First-principles data

Q: What does r2SCAN+U give for FeH2F5 in Cc?
A: The net magnetic moment is 0.00 μB per formula unit.

Task: estimate the DFT (PBEsol) result for TiVSeTe3 in P3m1 (remark: another spin order may be lower).
Answer: net magnetic moment 0.95 μB per formula unit

Task: estimate the r2SCAN+rVV10 result for Zn3CdO4 in Pmn2_1.
Answer: net magnetic moment 0.00 μB per formula unit

Task: estimate the r2SCAN+rVV10 result for NbThSe2Br6 in C2/m.
Answer: net magnetic moment 0.00 μB per formula unit

Q: What does hybrid DFT (HSE06) give for FeC2N2S2 in P-1?
A: The net magnetic moment is 0.00 μB per formula unit.

Task: estimate the DFT (r2SCAN) result for GaSrH5 in Pnma.
Answer: net magnetic moment 0.00 μB per formula unit

Q: What does DFT (PBEsol) give for Al2NaB4 in Immm?
A: The net magnetic moment is 0.00 μB per formula unit.

Q: What does DFT (PBEsol) give for rubidium tetrachloromanganate(II) in I4/mmm?
A: The net magnetic moment is 0.00 μB per formula unit.

Q: What does DFT-LDA give for Al4CoMnO8 in F-43m (remark: not the ground state)?
A: The net magnetic moment is 8.00 μB per formula unit.

Task: estimate the r2SCAN+rVV10 result for GaRb3Sb2 in Ibam.
Answer: net magnetic moment 0.00 μB per formula unit

Q: What does DFT (r2SCAN) give for InZr2CSb in R3m?
A: The net magnetic moment is 0.00 μB per formula unit.

Task: estimate the DFT (PBE) result for Al4In6Co3 in P6_3/mmc.
Answer: net magnetic moment 0.00 μB per formula unit

Task: estimate the hybrid DFT (HSE06) result for Np2KTe6 in Immm (remark: doubtful: the k-points may have missed a band edge, or a crossing of bands; another spin order may be lower).
Answer: net magnetic moment 6.99 μB per formula unit

Q: What does hybrid DFT (HSE06) give for FeUS3 in Cmcm (remark: another spin order may be lower)?
A: The net magnetic moment is 2.0 μB per formula unit.

Q: What does r2SCAN+rVV10 give for CdSnAsP in I212121?
A: The net magnetic moment is 0.00 μB per formula unit.

Task: estimate the DFT (r2SCAN) result for ScNi12 in I4/mmm.
Answer: net magnetic moment 7.11 μB per formula unit

Task: estimate the r2SCAN+U+rVV10 result for HgCuNa2Cl6 in P1.
Answer: net magnetic moment 0.00 μB per formula unit

Q: What does PBE+D3(BJ) give for VInAs2I2 in Cm (remark: another spin order may be lower)?
A: The net magnetic moment is 0.92 μB per formula unit.

Task: estimate the DFT (PBEsol) result for RhNi5MnTa in Pmmm (remark: another spin order may be lower).
Answer: net magnetic moment 4.06 μB per formula unit

Task: estimate the DFT (r2SCAN) result for Ir3As13 in R-3.
Answer: net magnetic moment 0.00 μB per formula unit

Q: What does DFT (r2SCAN) give for Ga5AuU in P4/mmm?
A: The net magnetic moment is 2.28 μB per formula unit.

Task: estimate the DFT (PBEsol) result for Ni3PdCo4 in C2/m.
Answer: net magnetic moment 8.90 μB per formula unit

Q: What does DFT (PBE) give for MgCu2-type Fe2Sc?
A: The net magnetic moment is 2.70 μB per formula unit.

Task: estimate the DFT (r2SCAN) result for WSi2O7 in P4bm.
Answer: net magnetic moment 0.00 μB per formula unit